{"compound": "SnV6O12", "space_group": "P-1", "method": "r²SCAN+U", "net magnetic moment μ [μB per atom]": 0.00}
{"compound": "Ba2MnTe3", "space_group": "Pnma", "method": "r²SCAN+rVV10", "mean net atomic charge of Ba from Bader analysis [e]": 1.41, "mean net atomic charge of Mn from Bader analysis [e]": 0.90, "mean net atomic charge of Te from Bader analysis [e]": -1.24}
{"compound": "(211)-oriented Sr20Ge11 surface", "space_group": "Amm2", "method": "r2SCAN", "surface energy [J m⁻²]": 0.62}
{"compound": "CuFeAlO4", "space_group": "C2221", "method": "HSE06", "computed direct band gap [eV]": 3.28}